Crystal & Symmetry & Method & Convex hull distance ΔE$_{hull}$ [meV per atom] & Atomization energy per atom [eV per atom] & Density of states at the Fermi energy [per eV per atom] & Unenhanced Sommerfeld coefficient γ [mJ/(mol K²)] & ρ$_{calc}$ [g/cm^3] \\
\hline
NiPd$_4$Zn & P4/mmm & r²SCAN & 16 & 3.99 & 0.56 & 7.92 & 10.92 \\
Ge$_2$NbNi & P4/nmm & r²SCAN & 23 & 5.08 & 0.38 & 3.56 & 8.31 \\